DFT results

With r²SCAN, we obtain for W2MnB2 (space group P4/mbm) a unit cell volume (10 atoms) of 106.1 Å³. Calculations on Ge4SnS2Se3 (space group R-3m) with r²SCAN yield a cell volume (hexagonal axes) of 661.2 Å³ and a number of formula units Z of 3. With r2SCAN+rVV10, we obtain for Pt2CsSb (space group Pmmn, orthorhombic) a cell volume (8 atoms) of 232.7 Å³. With DFT-LDA, we obtain for Ga2HgSe2 (space group C2/m, monoclinic) a unit cell volume of 249.9 Å³ and a number of formula units Z of 2.